Calculated properties

Formula & Space group & Theory & Result \\
\hline
cubic Ti4Ni3Rh & Im-3m & DFT-r2SCAN & unit cell volume 220.0 Å³; number of formula units Z 2; volume per atom 13.75 Å³ \\
orthorhombic KCuZrSe3 & Cmcm & DFT-HSE06 & unit cell volume 590.6 Å³; number of atoms in the cell 24 \\
tetragonal Ba2Ag2Pd2Sb3 & I-4m2 & OFR2 & unit cell volume (Z = 2) 477.3 Å³ \\
tetragonal Pb3SnTe4 & P4/mmm & r2SCAN+rVV10 & unit cell volume 270.1 Å³; number of formula units Z 1 \\
monoclinic C4H6N7NaO2 & P21/c & r2SCAN+rVV10 & unit cell volume 749.6 Å³; number of atoms in the cell 80; volume per atom 9.370 Å³ \\
orthorhombic AgMgPO4 & Cmcm & DFT-r2SCAN & unit cell volume (Z = 4) 314.2 Å³; volume per atom 11.22 Å³ \\
orthorhombic CuGeO3 & Pmma & PBE+D3 & unit cell volume (Z = 2) 123.2 Å³; volume per atom 12.32 Å³ \\
cubic CaLaCd2 & Fm-3m & DFT-PBEsol & unit cell volume 446.3 Å³; number of formula units Z 4; volume per atom 27.89 Å³ \\
orthorhombic Pd8Ge & Cmmm & DFT-r2SCAN & unit cell volume 277.7 Å³; number of formula units Z 2 \\
tetragonal Ba2SrTi3O9 & P4mm & PET-OMat-S (machine-learned potential) & unit cell volume (Z = 1) 197.0 Å³ \\
monoclinic BaSrMo2O8 & Pm & DFT-r2SCAN & unit cell volume 196.3 Å³; number of formula units Z 1 \\
MgPd5Te & P4/mmm & optB86b-vdW & unit cell volume (7 atoms) 118.8 Å³; volume per atom 16.97 Å³ \\
trigonal NbTi5C6 & P-3m1 & HISS & unit cell volume 120.8 Å³; number of formula units Z 1; volume per atom 10.07 Å³ \\
tetragonal ZrTi5Fe4Cu2 & I4/mmm & PET-OMat-S (machine-learned potential) & unit cell volume (24 atoms) 335.4 Å³ \\
tetragonal CaMnOsP2 & I-4m2 & DFT-r2SCAN & unit cell volume 157.6 Å³; number of formula units Z 2 \\
monoclinic Li4Ba2SrCaBi4 & C2/m & LC-ωPBE & unit cell volume 708.8 Å³; number of atoms in the cell 24; volume per atom 29.53 Å³ \\